PBEsol predicts that TiV in I41/amd has a unit-cell volume of 233.3 Å³ and a number of atoms in the cell of 16.

LDA gives NiRhRu₂ in P2/m, no. 10 a unit-cell volume (Z = 1) of 50.25 Å³.